Computed values

r2SCAN+DMFT at 600 K with a fixed double counting, paramagnetic, with an assumed rate for phonons run on monoclinic Fe3CoAs4 in Pm, double counting: fixed, bands: r2scan, kelvin: 600 (remark: with mostly assumed scattering) finished: DMFT resistivity at 600 K = 130 micro-ohm cm